Calculated properties

Ra2IBrF2 [P4mm] by r2SCAN+rVV10 → Br NQCC (absolute value) 10.3 MHz, highest-frequency Br NQR line 5.13 MHz, Vzz(F) -0.67 ×10²¹ V/m², F quadrupolar asymmetry parameter ηQ 0.48
Li6S2Se [I4/mmm] by LDA (VWN) → harmonic mean of the directional hole effective masses 0.689 m_e
MgxMn1−xTe (x = 0.625) [P63mc], random solid solution by r2SCAN+rVV10 → mean abs. μ_spin in Mn spheres 4.39 μB
ordered Si0.5Ge0.5, migration of the beryllium interstitial, ordered zinc-blende, doubly positive by RPA+ on HSE06's orbitals → energy barrier for migration in three dimensions 0.04 eV